Computed values

When ordered LaSe0.75S0.25 [Cmmm, No. 65] is calculated with r²SCAN+rVV10, the real part of the dielectric constant at a wavelength of 633 nm is -2.0 and the imaginary part of the relative permittivity at 633 nm is 2.2.

We ran r²SCAN + spin-orbit coupling on holes in the valence band of strontium tin selenide (SrSnSe2) [Cm, No. 8] (remark: The undoped crystal's own electrons and holes change the coefficient by 10 μV/K or more up to 10¹⁸ per cm³ at 600 K and up to 10¹⁹ at 900 K, and the second set's often at heavier doping and lower temperature too. Those values hang on the gap, and on giving electrons and holes the same relaxation time. r2SCAN usually makes a gap too narrow. HSE06 gives these bands a gap of 0.62 eV) and found that its maximum power factor divided by relaxation time at 300 K is 11 ×10¹⁰ W/(m K² s), its maximum power factor divided by relaxation time at 600 K is 31 ×10¹⁰ W/(m K² s) and its maximum power factor divided by relaxation time at 900 K is 55 ×10¹⁰ W/(m K² s).

We ran HSE on KH3PO3F [P21/c, No. 14] and found that its optical permittivity ε_opt is 2.08, its refractive index is 1.44, its birefringence is 0.028, its reflectance in the transparent region below the gap is 0.033 and its αel is 7.04 Å³ per formula unit.

When intermetallic LaAg3 [P63/mmc, No. 194] is calculated with r²SCAN, the La 5d electron count per atom (filled states) is 2.2, the DOS-weighted average of E − EF over occupied La 5d states is -1.94 eV, the La 4f electron count per atom (filled states) is 0.1, the DOS-weighted average of E − EF over occupied La 4f states is -2.19 eV, the Ag 4d electron count per atom (filled states) is 9.8 and the DOS-weighted average of E − EF over occupied Ag 4d states is -4.90 eV.

When intermetallic RhPt2Sn [P4/mmm, No. 123] is calculated with optB88-vdW, the formation energy per atom is -0.4 eV per atom.

When the (116) surface of CuGa2AsSe2 [I-4m2] (ending in CuGa2AsSe2 over CuGa2AsSe2, from the bulk band edges) is calculated with HSE, the surface ionisation energy is 5.3 eV.

We ran r²SCAN+U on CuHgNiF6 [P42nm] and found that its calculated E_gap is 2.3 eV.

When ordered BiTe0.5S2.5 [Cmcm, No. 63] is calculated with HSE06 + spin-orbit coupling, the intrinsic c-axis conductivity per unit relaxation time (σc/τ) at T = 300 K is 1.5e-05 ×10¹⁸ per Ω m s, the intrinsic c-axis conductivity per unit relaxation time (σc/τ) at T = 600 K is 0.011 ×10¹⁸ per Ω m s and the intrinsic c-axis conductivity per unit relaxation time (σc/τ) at T = 900 K is 0.11 ×10¹⁸ per Ω m s.

When Ca4HfO6 [R-3c] is calculated with r²SCAN, the bulk modulus is 99 GPa.

When WMo2Te2Se4 [P3m1, No. 156] is calculated with r²SCAN+rVV10, the average atomic basin volume of tungsten from Bader analysis is 14.7 Å^3, the average atomic basin volume of molybdenum from Bader analysis is 14.8 Å^3, the average atomic basin volume of tellurium from Bader analysis is 29.9 Å^3 and the average atomic basin volume of selenium from Bader analysis is 25.5 Å^3.

When Zn migration by the interstitial mechanism in Al2O3 [C2/m] (θ-phase, charge 0) is calculated with HSE, the barrier to migration in the [0 1 0] direction is 0.44 eV.

When amorphous Si72P28 oxide is calculated with r²SCAN+rVV10 (remark: a learned potential made the glass), the minimum thermal conductivity κ_min at 300 K from the Cahill model is 1.0 W/m-K, the high-temperature amorphous limit of thermal conductivity (Cahill–Pohl) is 1.1 W/m-K, the longitudinal sound speed cL is 5.49 km s⁻¹ and the transverse elastic wave velocity is 3.25 km s⁻¹.

When RbMnI2Cl [P4/mmm, No. 123] is calculated with r²SCAN+U+rVV10, the electron DOS effective mass is 0.31 m_e, the effective density of states for electrons at T = 300 K is 4.3e+18 per cm³, the splitting between the lowest CB and the next like-spin CB is 0.75 eV, the mh* is 0.95 m_e, the mdh* is 1.4 m_e and the effective density of states in the valence band at 300 K is 4.3e+19 per cm³.

When Zr on Y's site in YAlF6 [Fm-3m] is calculated with r²SCAN with HSE06 band edges, the luminescence band width at 300 K for capture of a hole by the defect with charge 0 is 0.90 eV.

We ran PET-OMAD-S (machine-learned potential) on strontium tin sulfide (SrSnS2) [R-3m, No. 166] and found that its V/N is 26 Å^3/atom.

We ran PBEsol + spin-orbit coupling on TaW [Cm] and found that its plasma energy ħω_p is 6.7 eV, its root mean square electron velocity on the Fermi surface is 0.67 ×10⁶ m/s, its spin-summed density of states at the Fermi energy is 0.63 per eV per atom, its electron–phonon coupling constant λ is 0.30, its electron–phonon transport coupling constant λtr is 0.28 and its phonon energy at 50% of the integrated transport EPC strength λtr is 18 meV.

When holes in the valence band of Ba2Ca2BiPO [I4mm, No. 107] is calculated with HSE06 + spin-orbit coupling, the 600 K Seebeck coefficient when doped to 1e+18 carriers per cubic centimeter is 307 μV K⁻¹, the 600 K Seebeck coefficient when doped to 1e+19 carriers per cubic centimeter is 278 μV K⁻¹ and the 600 K Seebeck coefficient when doped to 1e+20 carriers per cubic centimeter is 105 μV K⁻¹.

When Hf4GeSiC2 [P-6m2, No. 187] is calculated with r²SCAN, the DOS at EF is 0.35 per eV per atom.

We ran r²SCAN + spin-orbit coupling on electrons in Y(CN2)F [P21/m] and found that its 900 K Seebeck coefficient when doped to 1e+18 carriers per cubic centimeter is -674 μV K⁻¹, its 900 K Seebeck coefficient when doped to 1e+19 carriers per cubic centimeter is -476 μV K⁻¹, its 900 K Seebeck coefficient when doped to 1e+20 carriers per cubic centimeter is -280 μV K⁻¹ and its 900 K Seebeck coefficient when doped to 1e+21 carriers per cubic centimeter is -104 μV K⁻¹.

We ran phonons at Γ and the response to a field (r²SCAN+rVV10) on NaSb5Te8 [P2/m, No. 10] (temperature: 600, bands: hse06, carriers: holes, doping: 19) and found that its low-frequency dielectric constant used as input to AMSET is 114.8 and its effective polar-optical-phonon (POP) energy is 16 meV.

We ran r²SCAN on a (100) film of Cr5Mn (about 13 Å thick ({100} on the underlying cubic axes), with Ti for the outermost Cr) (remark: doubtful) and found that its D(E) averaged from about 0.2 eV below to about 0.2 eV above EF is 0.525 states/eV per atom, its spin polarization near the Fermi level is 3.27 % and its largest single-site spin moment (m_max) is 2.989 μ_B.

We ran r²SCAN on yttrium scandium aluminum nitride (Y2ScAlN) [P4/mmm, No. 123] and found that its shear modulus of elasticity is 74.7 GPa, its Young's modulus of elasticity is 179 GPa, its Poisson ratio (ν) is 0.20, its calculated density is 4.34 g/cm^3, its K is 99.0 GPa and its elastic anisotropy (universal index) is 0.07.

We ran r²SCAN on La2Rh6GeB [Pmmn, No. 59] and found that its La 5d electron count per atom (filled states) is 2.0, its DOS-weighted average of E − EF over occupied La 5d states is -2.50 eV, its La 4f electron count per atom (filled states) is 0.2, its DOS-weighted average of E − EF over occupied La 4f states is -1.76 eV, its Rh 4d electron count per atom (filled states) is 8.3 and its DOS-weighted average of E − EF over occupied Rh 4d states is -2.21 eV.

We ran r²SCAN on Nb4Ru5In [P4/mmm] and found that its logarithmic volume derivative of the magnetic moment is 5.30 and its K is 220 GPa.

We ran HSE12s on CuPt-ordered Ga0.5Al0.5As (ε_biax = -1.5% in the (0001) plane) and found that its calculated E_gap is 1.9 eV.

We ran r²SCAN on rhodium tungsten molybdenum oxide (Rh16W7MoO48) [Fmmm, No. 69] and found that its V/N is 11 Å^3/atom.

We ran r²SCAN+rVV10 on Fm-3m Au(110) on P-4m2 AlInAs2(100) [zincblende (110)] and found that its shortest nearest-neighbor distance across the interface is 2.46 Å and its interfacial dipole is 0.413 eV.

We ran HSE on scandium titanium bismuth antimonide (Sc2Ti2BiSb) [Cmcm, No. 63] (remark: doubtful: it includes the strain energy of another functional's geometry) and found that its relative energy vs. I4mm ordering is 3.639 meV/atom.

We ran r²SCAN on LiHg2IO6 [R-3, No. 148] and found that its calculated minimum direct band gap with spin-orbit coupling is 1.06 eV.

We ran r²SCAN on rubidium lithium gadolinium sulfide (Rb2Li4Gd4S9) [C2/m, No. 12] and found that its energy above the ground-state hull is 5 meV/atom, its crystal binding energy relative to isolated atoms is 4.66 eV per atom and its calculated density is 4.17 g/cm^3.

We ran r²SCAN+rVV10 on barium thorium sulfide (Ba3ThS7) [Imm2, No. 44] and found that its effective mass of electrons is 0.58 m_e.

We ran r²SCAN on hafnium molybdenum ruthenium boride (Hf2MoRu5B2) [P4/mbm, No. 127] and found that its V/N is 13 Å^3/atom.